formula	symmetry	theory	result
SrCuAs2	Cmcm, orthorhombic	r²SCAN	interband ε2 (0.5 eV) 21; interband ε2 (0.75 eV) 9.8; interband ε2 (1 eV) 8.6; interband ε2 (1.25 eV) 5.5; interband ε2 (1.5 eV) 5.3; interband ε2 (2 eV) 6.5
Ti3Ir	Fm-3m, cubic	r²SCAN	interband ε2 (3 eV) 15; interband ε2 (5 eV) 13
TaW	Cm, monoclinic	r²SCAN	interband ε2 (0.5 eV) 49; interband ε2 (0.75 eV) 35; interband ε2 (1 eV) 32; interband ε2 (1.25 eV) 25; interband ε2 (1.5 eV) 21; interband ε2 (2 eV) 21
Ag4Te3Se2	C2/m, monoclinic	r²SCAN+rVV10	interband ε2 (0.5 eV) 34; interband ε2 (0.75 eV) 22; interband ε2 (1 eV) 19; interband ε2 (1.25 eV) 14; interband ε2 (1.5 eV) 12; interband ε2 (2 eV) 14
Nb3W4Cr	P4/mmm, tetragonal	r²SCAN	interband ε2 (0.5 eV) 66; interband ε2 (0.75 eV) 33; interband ε2 (1 eV) 33; interband ε2 (1.25 eV) 34; interband ε2 (1.5 eV) 32; interband ε2 (2 eV) 27
MnNi6Ir	P4/mmm, tetragonal	r²SCAN	interband ε2 (3 eV) 16; interband ε2 (5 eV) 5.2
CaHfZrIr2	I-4m2, tetragonal	r²SCAN	interband ε2 (0.5 eV) 50; interband ε2 (0.75 eV) 22; interband ε2 (1 eV) 18; interband ε2 (1.25 eV) 13; interband ε2 (1.5 eV) 14; interband ε2 (2 eV) 13
Pt2FeGa	P4/mmm	r²SCAN	interband ε2 (0.5 eV) 56; interband ε2 (0.75 eV) 43; interband ε2 (1 eV) 37; interband ε2 (1.25 eV) 28; interband ε2 (1.5 eV) 22; interband ε2 (2 eV) 26